First-principles data

At the SevenNet-0 (machine-learned potential) level, cubic cadmium selenide (space group F-43m) shows a conventional cell volume (8 atoms) of 239.7 Å³.